With r²SCAN, we obtain for Sr3Ru(CN)3 (P63/m) a volume scaling exponent of the magnetic moment of 0.26 and an inverse volume compressibility of 62.0 GPa.